## K₃LuSi₂O₇ (P6₃/mmc, hexagonal)
an optimally tuned hybrid (PBE-based) results
short-range HFX fraction α_SR (tuned): 34.8 %
quadratic spread of the Wannier function used to tune the functional: 1.01 Å²

## K₂TiMoO₆ (R3m, rhombohedral)
an optimally tuned hybrid (PBE-based) results
short-range HFX fraction α_SR (tuned): 20.4 %
quadratic spread of the Wannier function used to tune the functional: 1.24 Å²